[r²SCAN] Y4NiIr3 (Pmmm): volume-normalised absorption cross-section of a small spherical particle in water over 400–700 nm = 23 μm²/μm³, volume-normalised absorption cross-section of a small spherical particle in water over 700–1350 nm = 5.2 μm²/μm³
[r²SCAN] Ca5Rh2Au (I4/mcm): closest Rh–Rh contact distance = 2.66 Å, Ca–Rh nearest-neighbor distance = 2.95 Å, Ca–Au nearest-neighbor distance = 3.26 Å
[r2SCAN+rVV10] AsTe (No. 225): frequency-pressure slope of the highest phonon mode = 5.8 cm-1/GPa, Grüneisen constant of the highest-frequency vibration = 2.80, min. Grüneisen γ (modes ≥ 50 cm-1) = 2.8, B_0 = 71 GPa
[r²SCAN] Y3Mg2Ir2PtZn (No. 38): total DOS at the Fermi energy calculated with SOC = 0.55 per eV per atom, cohesive energy with SOC = 4.70 eV per atom
[r2SCAN+rVV10] 1T'-MoTe2(001)/cubic TaN(100): work of separation per unit area = 1.24 J/m^2, shortest interfacial contact distance = 2.81 Å, work function of MoTe2 minus that of TaN = 1.58 eV
[r2SCAN+U] AuV2O6 (No. 72): main component V_zz of the EFG tensor at V = 2.37 ×10²¹ V/m², V-site field-gradient asymmetry parameter = 0.99, V NQCC (absolute value) = 2.98 MHz, highest nuclear quadrupole resonance frequency of vanadium = 0.572 MHz
[r2SCAN+rVV10 shifted to the HSE06 gap] B3N3H6Cl6 (No. 62): long-wavelength index of refraction = 1.68, high-frequency dielectric constant = 2.81, real part of the complex refractive index at 589 nm = 1.69, Δn(λ → ∞) = 0.049, birefringence at 589 nm = 0.051, Abbe number (ν_d) = 60
[r²SCAN] MgHf2Ti3N6 (No. 12): Ti–N nearest-neighbor distance = 2.06 Å, Hf–N nearest-neighbor distance = 2.15 Å, Mg–N nearest-neighbor distance = 2.19 Å